According to HSE06, the point defect Ta_{Zr} (site 3 of 3) in Al1 Ru6 Zr5 (C2/m) (1 in 10) has a density of states within about 0.4 eV of the Fermi energy of 0.153 states/eV per atom.
According to r2SCAN, the (001) surface of Ti5TaC4 (C2/m) (ending in half a plane of Ti over Ti and C) has a workfunction of 3.11 eV.
At the r²SCAN+U level, F6 In1 Li1 Mn1 (P42nm) shows a mean local plus induced spin moment per Mn atom of 5 Bohr magnetons.
At the r2SCAN level, Ag1 C1 Ti3 (Pm-3m) (remark: metallic, and in good metals electrons carry most of the heat) shows a B/G of 1.43, a longitudinal speed of sound of 7.30 km/s, a shear wave velocity of 4.39 km/s, an average sound velocity of 4.86 km/s, a TD of 591 K and a minimum lattice contribution to the thermal conductivity of 1.5 W/m·K.
At the r2SCAN level, SrSnV2O8 (C2/c) shows a principal component of the electric field gradient at the vanadium site of 1.90 ×10²¹ V/m², an electric field gradient asymmetry η at the vanadium nucleus of 0.65, a magnitude of e²qQ/h at the V site of 2.39 MHz and a highest nuclear quadrupole resonance frequency of vanadium of 0.490 MHz.
According to r²SCANh, Cu18 In1 O36 Sc17 (P-3m1) has a formation energy of -2.56 eV atom⁻¹.
At the r²SCAN+U shifted to the HSE06 gap level, Cs1 F6 Sr1 V1 (Imma) shows a photon energy hν at the 1 per micron onset of direct absorption of 6.31 eV, a computed offset of the absorption onset above the band gap of 2.47 eV, a photon energy hν at the 10 per micron onset of direct absorption of 7.42 eV, a direct-transition absorption coefficient α(589 nm) of 0.00 per μm and an ideal PCE at 0.5 μm absorber thickness (direct transitions only) of 0.0 %.
According to r2SCAN, Al3 Sr2 Zn5 (P-4m2) has an atomic volume of 20.7 Å³/atom.